Within DFT-r2SCAN, Ag5CuSe4 (Immm) is found to have a reflectivity for light of wavelength 450 nm of 31 %, a reflectivity for light of wavelength 550 nm of 27 %, a reflectivity for light of wavelength 633 nm of 22 % and a reflectivity for light of wavelength 650 nm of 21 %.

Within r2SCAN+rVV10 with HSE06 band edges, the SnO(001) [P4/nmm]/CaWO4(001) [I41/a] interface is found to have a valence band step from the substrate to the film of 3.94 eV and a conduction band step from the substrate to the film of -1.40 eV.

Within DFT-r2SCAN, Ni9Pt28 (R-3) is found to have a volume per atom of 14.4 Å3/atom.

Within GW (G₀W₀@PBE), the (1 0 0) surface plane of K2MgGeS4 (C2, #5) (thickness t = 3.5 Å) is found to have a calculated smallest direct gap of 4.812 eV.

A substitutional O impurity at the Sb site in ordered Ga0.8Al0.2Sb (R3m, #160) (3a (0, 0, 0.85), allowed μ_i giving the lowest defect ΔH_f) was studied in r2SCAN+rVV10 with HSE06 band edges, where its formation energy for E_F in the middle of the band gap equals 3.96 eV.

Within DFT-r2SCAN, Hf4N5 (I4/m, #87) is found to have a DOS at the Fermi level (SOC included) of 0.16 per eV per atom and an atomization energy per atom with SOC of 7.19 eV per atom.

ThIr3Ga2 (P6/mmm, #191) was studied in DFT-r2SCAN, where its bulk modulus equals 208 GPa.

Within DFT-r2SCAN, Ni2GaSe2S (Cc, #9) is found to have an average net Bader charge per Ni atom of 0.58 e, an average net Bader charge per Ga atom of 1.10 e, an average net Bader charge per Se atom of -0.70 e and an average net Bader charge per S atom of -0.86 e.

RaSr2Se3 (P-3m1, #164) was studied in DFT-HSE06, where its calculated band gap equals 2.97 eV.

Within DFT-r2SCAN, CaPdAuGe2 (I-4m2, #119) is found to have a reflectivity for light of wavelength 450 nm of 44 %, a reflectivity for light of wavelength 550 nm of 46 %, a reflectivity for light of wavelength 633 nm of 49 % and a reflectivity for light of wavelength 650 nm of 49 %.

CrCu2 (I4/mmm, #139) was studied in MACE-MPA-0 (machine-learned potential) (remark: not the ground state), where its softest optical mode frequency at q = 0 (negative if unstable) equals 122.5 cm-1.

Within DFT-r2SCAN, Ca3Pt6SiB2 (R-3m, #166) is found to have a resistivity–mean free path product along the worst axis of 22.3 ×10⁻¹⁶ Ω m².